Calculated properties

Ge(PO4)F (Pnma) was studied in r2SCAN, where its modulus of rigidity (G) equals 67.6 GPa, its Young's modulus equals 165 GPa, its ν equals 0.22, its mass per unit volume equals 4.04 g/cc, its hydrostatic bulk modulus equals 85.6 GPa and its A_U equals 1.4. Mg2SeS (R-3m) was studied in r2SCAN+rVV10, where its modulus of rigidity (G) equals 53 GPa and its Young's modulus equals 128 GPa. Fe3Rh3Pt2 (Pmmm) was studied in r2SCAN, where its modulus of rigidity (G) equals 105 GPa, its Young's modulus equals 273 GPa, its ν equals 0.30, its mass per unit volume equals 13.1 g/cc, its hydrostatic bulk modulus equals 228 GPa and its A_U equals 0.64. Within r2SCAN, NbMn3Ga2C2 (P3m1) is found to have a modulus of rigidity (G) of 98.8 GPa, a Young's modulus of 242 GPa, a ν of 0.23, a mass per unit volume of 7.10 g/cc, a hydrostatic bulk modulus of 147 GPa and an A_U of 0.05. Sc4InSnN (Cmcm) was studied in r2SCAN, where its modulus of rigidity (G) equals 48.6 GPa, its Young's modulus equals 123 GPa, its ν equals 0.26, its mass per unit volume equals 4.94 g/cc, its hydrostatic bulk modulus equals 86.4 GPa and its A_U equals 1.3. C24H18BrCo2KO8 (P-1) was studied in r2SCAN+rVV10, where its modulus of rigidity (G) equals 7.9 GPa, its Young's modulus equals 20.6 GPa, its ν equals 0.31, its mass per unit volume equals 2.05 g/cc, its hydrostatic bulk modulus equals 17.2 GPa and its A_U equals 3.5. Ta3FeN (Cmcm) was studied in r2SCAN, where its modulus of rigidity (G) equals 126 GPa, its Young's modulus equals 324 GPa, its ν equals 0.29, its mass per unit volume equals 14.8 g/cc, its hydrostatic bulk modulus equals 253 GPa and its A_U equals 0.37. In the lab, CaSc2O4 (Pnma) shows a density of 3.89 g/cm³. Within r2SCAN, CaSc2O4 (Pnma) is found to have a modulus of rigidity (G) of 92.0 GPa, a Young's modulus of 231 GPa, a ν of 0.26, a mass per unit volume of 3.92 g/cc, a hydrostatic bulk modulus of 156 GPa and an A_U of 0.17. NbTeSe (R3m) was studied in r2SCAN+rVV10, where its modulus of rigidity (G) equals 26 GPa and its Young's modulus equals 65 GPa. Experimentally, Lu2Ti2O7 (Fd-3m) has a density of 7290 kg/m³. Lu2Ti2O7 (C2/m) was studied in r2SCAN, where its modulus of rigidity (G) equals 44.5 GPa, its Young's modulus equals 121 GPa, its ν equals 0.35, its mass per unit volume equals 5.94 g/cc, its hydrostatic bulk modulus equals 136 GPa and its A_U equals 0.83. Sc5Co2PtIn2 (P4/mbm) was studied in r2SCAN, where its modulus of rigidity (G) equals 34.8 GPa, its Young's modulus equals 92.6 GPa, its ν equals 0.33, its mass per unit volume equals 6.67 g/cc, its hydrostatic bulk modulus equals 92.1 GPa and its A_U equals 1.3. Within r2SCAN, Ti4MnInGaAl (Pmmm) is found to have a modulus of rigidity (G) of 46 GPa and a Young's modulus of 121 GPa. When (NH4)2CuCl4·2H2O (P42/mnm) is measured, the density is 1.993 g/cm³ (298 K). Within r2SCAN+rVV10, (NH4)2CuCl4·2H2O (P42/mnm) is found to have a modulus of rigidity (G) of 12.2 GPa, a Young's modulus of 31.8 GPa, a ν of 0.30, a mass per unit volume of 2.13 g/cc, a hydrostatic bulk modulus of 26.1 GPa and an A_U of 0.31. Within r2SCAN, AgRuO4 (I-4) is found to have a modulus of rigidity (G) of 7.4 GPa, a Young's modulus of 18.8 GPa, a ν of 0.28, a mass per unit volume of 4.64 g/cc, a hydrostatic bulk modulus of 13.8 GPa and an A_U of 1.7. VMnAs2 (P-3m1) was studied in r2SCAN, where its modulus of rigidity (G) equals 57.2 GPa, its Young's modulus equals 141 GPa, its ν equals 0.24, its mass per unit volume equals 6.37 g/cc, its hydrostatic bulk modulus equals 89.5 GPa and its A_U equals 0.98. Pd2CuAgAu4 (P4/mmm) was studied in r2SCAN, where its modulus of rigidity (G) equals 32.2 GPa, its Young's modulus equals 90.2 GPa, its ν equals 0.40, its mass per unit volume equals 15.1 g/cc, its hydrostatic bulk modulus equals 153 GPa and its A_U equals 2.0.